Task: estimate the r²SCAN result for Pd6Ca2P in C2/m, #12.
Answer: bare intraband plasma frequency ħω_p 4.01 eV, unscreened plasma energy (minimum over polarisation directions) 3.19 eV, localised surface plasmon Q factor (−ε_1/ε_2) for 633 nm light 0.13, solar absorptance of an opaque sample 43 %, fraction of daylight transmitted by a 10-nm-thick film 32 % and spectral width of the indefinite-permittivity range 0.00 eV

Q: What does r²SCAN give for PdMo4Ti5 in P4/mmm, #123?
A: The bare intraband plasma frequency ħω_p is 5.22 eV, the unscreened plasma energy (minimum over polarisation directions) is 3.56 eV, the first (lowest) plasmon energy is 10.98 eV, the localised surface plasmon Q factor (−ε_1/ε_2) for 633 nm light is 0.24, the solar absorptance of an opaque sample is 33 % and the fraction of daylight transmitted by a 10-nm-thick film is 23 %.

Task: estimate the r²SCAN result for Ga5Zn2La in Immm, #71.
Answer: bare intraband plasma frequency ħω_p 5.53 eV, unscreened plasma energy (minimum over polarisation directions) 4.07 eV, first (lowest) plasmon energy 13.06 eV, localised surface plasmon Q factor (−ε_1/ε_2) for 633 nm light 0.61, solar absorptance of an opaque sample 27 % and fraction of daylight transmitted by a 10-nm-thick film 13 %

Task: estimate the r²SCAN result for PdY in Pnma, #62.
Answer: bare intraband plasma frequency ħω_p 3.78 eV, unscreened plasma energy (minimum over polarisation directions) 3.11 eV, first (lowest) plasmon energy 11.17 eV, localised surface plasmon Q factor (−ε_1/ε_2) for 633 nm light 0.22, solar absorptance of an opaque sample 43 % and fraction of daylight transmitted by a 10-nm-thick film 34 %

Q: What does r²SCAN give for Ca3Pd3Ga8 in Immm?
A: The bare intraband plasma frequency ħω_p is 3.80 eV, the unscreened plasma energy (minimum over polarisation directions) is 3.04 eV, the first (lowest) plasmon energy is 13.47 eV, the localised surface plasmon Q factor (−ε_1/ε_2) for 633 nm light is 0.13, the solar absorptance of an opaque sample is 40 % and the fraction of daylight transmitted by a 10-nm-thick film is 20 %.

Task: estimate the r²SCAN result for Al2RuSc3 in P4/mmm, #123.
Answer: bare intraband plasma frequency ħω_p 3.70 eV, unscreened plasma energy (minimum over polarisation directions) 3.64 eV, first (lowest) plasmon energy 14.16 eV, solar absorptance of an opaque sample 47 %, fraction of daylight transmitted by a 10-nm-thick film 18 % and spectral width of the indefinite-permittivity range 0.00 eV

Task: estimate the r²SCAN result for CaNi12P6 in R-3m.
Answer: bare intraband plasma frequency ħω_p 2.16 eV, first (lowest) plasmon energy 19.75 eV, solar absorptance of an opaque sample 47 %, fraction of daylight transmitted by a 10-nm-thick film 35 %, spectral width of the indefinite-permittivity range 0.00 eV and average interband ε₂ between 800 and 2500 nm 38

Task: estimate the r²SCAN result for Ni2DySi2 in I4/mmm, #139.
Answer: bare intraband plasma frequency ħω_p 5.11 eV, unscreened plasma energy (minimum over polarisation directions) 4.61 eV, first (lowest) plasmon energy 17.04 eV, localised surface plasmon Q factor (−ε_1/ε_2) for 633 nm light 0.16, solar absorptance of an opaque sample 42 % and fraction of daylight transmitted by a 10-nm-thick film 43 %